First-principles data

According to LDA, Pb2SiGeO6 in Cm, #8 has a cell volume of 278.9 Å³, a number of atoms in the cell of 20 and a volume per atom of 13.94 Å³.
According to PBEsol, LaZrPd2Ge2 in P-3m1, #164 has a cell volume of 117.3 Å³ and a number of atoms in the cell of 6.
According to PBEsol, LiLa2TaO6 in P21/c, #14 has a cell volume (20 atoms) of 254.1 Å³.
At the PBEsol level, Ga2NP in P3m1, #156 shows a cell volume (4 atoms) of 62.06 Å³.